Calculated properties

* orthorhombic PtPdCo [Cmcm]: DFT-r2SCAN site-resolved magnetic moment (Co) 2.25 Bohr magnetons, site-resolved magnetic moment (Pd) 0.27 Bohr magnetons, site-resolved magnetic moment (Pt) 0.44 Bohr magnetons